Simulation summary

HSE06 predicts that a neutral Ga-on-Se antisite in a sheet of GaSe (36-atom cell) has a computed largest spacing between adjacent energy levels near the Fermi level of 0.979 eV, a total magnetic moment per cell of 1 Bohr magnetons and a maximum local spin moment of 0.179 Bohr magnetons.

GW (G₀W₀@r2SCAN) predicts that Cs₂HfF₄Cl₂ (C2/m) has a computed largest spacing between adjacent energy levels near the Fermi level of 8.846 eV and a computed energy separation between the highest filled and lowest empty states of 8.846 eV.

PBE0-1/3 gives Mg₃Nb₆O₁₁ (P3̄m1) a computed largest spacing between adjacent energy levels near the Fermi level of 2.623 eV and a computed energy separation between the highest filled and lowest empty states of 2.623 eV.

HSE12 predicts that 2H-YCuO₂ (P6₃/mmc) has a computed largest spacing between adjacent energy levels near the Fermi level of 4.352 eV and a computed energy separation between the highest filled and lowest empty states of 4.352 eV. As measured, YCuO2 (phase not stated) has an optical gap of 3.5 eV.

r2SCAN predicts that RbMnI₃ (P1̄) has a computed largest spacing between adjacent energy levels near the Fermi level of 2.981 eV and a computed energy separation between the highest filled and lowest empty states of 2.981 eV.

r2SCAN gives SrCaMnSe3 (Cmcm) (remark: not the ground state) a computed largest spacing between adjacent energy levels near the Fermi level of 1.469 eV and a computed energy separation between the highest filled and lowest empty states of 1.469 eV.

HSE06 predicts that CsAsH (C2/m) has a computed largest spacing between adjacent energy levels near the Fermi level of 1.226 eV and a computed energy separation between the highest filled and lowest empty states of 1.226 eV.

PBEsol predicts that As substituting for Te (site 2 of 4) in Ge7SSe2Te4 (Cm) (1 in 12) (remark: doubtful: it relaxed to a cell whose proportions differ from the given one's by over 8%) has a computed largest spacing between adjacent energy levels near the Fermi level of 0.307 eV and a computed energy separation between the highest filled and lowest empty states of 0.000 eV.